Simulation summary

tetragonal CaCuAs [P4/nmm] | r2SCAN | unit cell volume (Z = 2) 116.3 Å³
(P4S4)(NH3)2 [P1] | r2SCAN+rVV10 | unit cell volume 261.1 Å³ | number of atoms in the cell 16 | volume per atom 16.32 Å³
tetragonal MoTa$_{2}$NbC$_{4}$ [P4/mmm] | mBEEF | unit cell volume 86.07 Å³ | number of atoms in the cell 8
orthorhombic Ba$_{2}$ZrTiO$_{6}$ [Amm2] | CHGNet 0.3.0 (machine-learned potential) | unit cell volume 291.8 Å³ | number of formula units Z 2
monoclinic W$_{3}$Mo [P2/m] | PET-OMAD-S (machine-learned potential) | unit cell volume 62.47 Å³ | number of formula units Z 1 | volume per atom 15.62 Å³
LaIr2Si2 [I4/mmm] | PBE | unit cell volume (Z = 2) 177.9 Å³
triclinic CaMgSi$_{2}$O$_{6}$ [P-1] | r2SCAN | unit cell volume 353.7 Å³ | number of atoms in the cell 30
triclinic Zn$_{2}$Pb$_{2}$PBi$_{2}$Sb [P1] | PET-OMat-S (machine-learned potential) | unit cell volume 263.7 Å³ | number of formula units Z 1 | volume per atom 32.97 Å³
monoclinic ZrTiO$_{4}$ [C2/m] | PBEsol | unit cell volume (24 atoms) 305.5 Å³ | volume per atom 12.73 Å³
hexagonal AgBSi [P6$_{3}$/mmc] | PBEsol | unit cell volume 82.48 Å³ | number of atoms in the cell 6
NbAlB4 [P6/mmm] | PBEsol | unit cell volume (6 atoms) 52.74 Å³
tetragonal InB$_{3}$N$_{4}$ [P-4m2] | HSE06 | unit cell volume 61.46 Å³ | number of formula units Z 1 | volume per atom 7.682 Å³